DFT results

[SevenNet-0 (machine-learned potential)] Y4Ni4Ga (space group C2/m): volume = 19.4 Å³/atom
[r²SCAN+U+rVV10] V3Br8 (space group R-3m): saturation magnetisation μ_0M_s = 0.28 T, spin polarization of the density of states at the Fermi level = 100 %
[r2SCAN meta-GGA] Pu₂NiCsS₄ (space group #63): nickel 3d density of states at the Fermi energy per eV per nickel atom = 1.15, plutonium 6d density of states at the Fermi energy per eV per plutonium atom = 0.083, plutonium 5f density of states at the Fermi energy per eV per plutonium atom = 0.51, sulfur 3p density of states at the Fermi energy per eV per sulfur atom = 0.066
[r2SCAN meta-GGA] CuHfF6 (space group C2/m): hole effective mass at 13° from the c* axis = 20 mₑ
[r²SCAN+rVV10] CsGaAl2Cl8 (space group R-3): EFG tensor eigenvalue Vzz for Cs = -2.76 ×10²¹ V/m², quadrupole asymmetry parameter for cesium = 0.00, abs(CQ) for Cs = 0.229 MHz, position of the highest-frequency peak in the cesium NQR spectrum = 0.049 MHz, EFG tensor eigenvalue Vzz for Ga = -0.048 ×10²¹ V/m², quadrupole asymmetry parameter for gallium = 0.00
[HSE06 hybrid DFT] magnesium cyanamide (space group #166), -1% biaxial strain in the (11-20) plane: theoretical electronic band gap = 5.09 eV
[r2SCAN meta-GGA] PdHfGe (space group #189): abs(CQ) for Pd = 54.6 MHz, position of the highest-frequency peak in the palladium NQR spectrum = 15.1 MHz
[OFR2] Au₂ScMgSi₂ (space group #187): DOS within ~0.2 eV of EF = 0.326 states/eV per atom
[r²SCAN+rVV10] V₂CuF₁₂ (space group #2): average frequency weighted by the Cu partial VDOS = 210 cm-1, average frequency weighted by the V partial VDOS = 390 cm-1, average frequency weighted by the F partial VDOS = 326 cm-1
[HSE06 hybrid DFT] GaB₃N₃As (space group #156) (remark: doubtful): theoretical direct band gap = 0.520 eV
[r²SCAN+rVV10] NbSe₂ICl (space group #2): volume = 26.8 Å³/atom
[r²SCAN+rVV10] Sn₂SeS (space group #31): highest phonon frequency ω_max = 295 cm-1, maximum ωLO(Γ) = 295 cm-1, average phonon frequency = 128 cm-1, Debye characteristic temperature from the first moment of the phonon spectrum = 245 K, largest gap in the vibrational density of states (VDOS) = 11 cm-1, vibrational zero-point energy = 23.8 meV per atom
[r2SCAN meta-GGA] η-Mn₃W₃C: mean W on-site force constant = 237 N/m, mean Mn on-site force constant = 184 N/m, mean C on-site force constant = 305 N/m
[DFT (PBEsol)] TlAgGeF₆ (space group #149), -4.5% biaxial strain in the (0001) plane, other dimensions held: lowest optical-branch frequency at the BZ center (negative for an imaginary mode) = -64.68 cm-1, orientationally averaged electronic relative permittivity εr,∞ = 2.658, direction-averaged n(0) = 1.630, extraordinary minus ordinary refractive index = -0.011
[r²SCAN+U] CrS2IO8 (space group C2/m): ΔEf = -1.46 eV/atom
[HSE06 hybrid DFT] Bi₄PtPd₃Lu₄ (space group #215) (remark: without LO-TO splitting): highest Γ-point phonon frequency = 148 cm-1